DFT results

At the DFT-r2SCAN level, Ag4ZrSe4 (I-42m, #121) shows a r2SCAN gap without the coupling of 1.38 eV.
At the HISS level, the (110) surface plane of ordered MgS0.5Se0.5 (I-42d, #122) (12.3 Å film) shows a surface ionization energy of 7.22 eV.
At the DFT-r2SCAN level, BP (R-3m, #166) shows a bulk modulus of 167 GPa. In the lab, BP (cubic, F-43m) shows a bulk modulus of 165 GPa.
According to r²SCAN+U, Li2CeAmMo4O16 (P-4, #81) has a magnetisation of 0.26 T and a spin polarisation at Fermi level of 100 %.
At the DFT-r2SCAN level, SrCa2Mg (P4mm, #99) shows a wavelength (dip in reflectance) of 390 nm and a reflectance (dip in reflectance) of 49 %.
At the DFT-r2SCAN level, MgCu2SnTe4 (Amm2) shows a formation energy of -0.35 eV/atom.
According to DFT-r2SCAN, YbCo3P2 (Pmmn) has a band centre from the Fermi level (filled shells, P 3p) of -5.09 eV.
At the DFT-r2SCAN level, the 237Np Mössbauer effect in LiBaNpF8 (P1, #1) shows an isomer shift against NpAl2 (Np) of -38 mm/s.
According to PBEsol+DMFT at 600 K with a fixed double counting, paramagnetic, Sc3TiPd4Sb4 (P-43m, #215) (double counting: fixed, bands: pbesol, kelvin: 600) has a paramagnet's gap by DMFT of 0.0 eV, a mass enhancement by DMFT of 1.28, an electronic heat capacity coefficient γ by DMFT, per formula unit of 17.0 mJ/(mol K²), a paramagnet's largest lasting local moment along one axis by DMFT of 0.60 μB and a largest instantaneous local moment along one axis by DMFT of 1.69 μB.
According to DFT-r2SCAN, ScTa3Mn8 (Cm) has a resistivity times mean free path along worst axis of 49.1 ×10⁻¹⁶ Ω m² and a spin polarisation of current of 0.0 %.
According to DFT-r2SCAN, Mg3CoRh2Sn3 (P-62m, #189) has a mean Bader basin volume (Mg) of 5.8 Å³, a mean Bader basin volume (Co) of 16.8 Å³, a mean Bader basin volume (Rh) of 26.4 Å³ and a mean Bader basin volume (Sn) of 23.3 Å³.
According to DFT-r2SCAN, W2C (P-31m) (+1% biaxial strain in the (11-20) plane) has a computed band gap of 0.00 eV. Measurements on unstrained W2C (orthorhombic, Pbcn) find a band gap of 0 eV (metallic, no gap).
At the r²SCAN with HSE06 band edges level, the diamond(111)–Er3Si5 interface (remark: this method failed its lab check; 4f levels left out) shows an electron barrier of 4.16 eV and a hole barrier of 1.13 eV.
At the DFT-HSE06 level, KInCl3 (R3, #146) (-0.5% biaxial strain in the (0001) plane) shows a computed band gap of 3.02 eV.
At the DFT-r2SCAN level, GaAlAsSb (P3m1) shows a lattice constant a of 4.172 Å, a lattice constant c of 13.75 Å, a density of 4.700 g/cm³ and a mean distance to the nearest neighbour of 2.528 Å.
According to r²SCAN+rVV10, Sc6Bi5Te (C2/m, #12) has an elastic constant (C44) of 52.9 GPa, an elastic constant (C55) of 52.9 GPa, an elastic constant (C66) of 40.1 GPa, an elastic constant (C15) of -18.2 GPa, an elastic constant (C25) of 17.9 GPa and an elastic constant (C35) of -0.2 GPa.